DFT results

K4BeP2 in No. 166, point defect P(i), under the most favorable growth conditions for the defect by r2SCAN+rVV10 with HSE06 band edges (remark: further charges may be stable) => formation energy with the Fermi level at midgap 0.79 eV
HgZnTe2 in P-4m2, Al on Zn's site, in the growth that favours it most by r2SCAN+rVV10 with HSE06 band edges => formation energy with the Fermi level at midgap 0.12 eV
chalcopyrite ZnGeAs2 in No. 122, point defect As(Zn), under the most favorable growth conditions for the defect by r2SCAN with HSE06 band edges (remark: further charges may be stable) => formation energy with the Fermi level at midgap 1.83 eV
Rb2AgAs3Se6 in No. 14, point defect Sn(As), Wyckoff 4e, fractional coordinates (0.34, 0.54, 0.37), defect formation energy minimized over allowed chemical potentials by r2SCAN+rVV10 with HSE06 band edges => formation energy with the Fermi level at midgap 0.51 eV